Computed values

Compound & Space group & Theory & Remark & Result \\
\hline
Lu3Ni2TaO9 & Pna21 & r²SCAN+U & - & volumetric mass density 9.53 g cm⁻³; ΔE vs. competing phases 46 meV atom⁻¹ \\
Sn2InYb2 & P4bm & r2SCAN & - & B0 48 GPa \\
Mg2Lu5Li5O12 & F222 & r²SCANh & - & calculated Eg 5.9 eV \\
0.6 µm of Al3GaP4, doped to 1e15 cm⁻³ & - & VASP (PBE) & an upper limit & log₁₀ of the tunnelling current density Jt at the breakdown voltage -20 A/cm² \\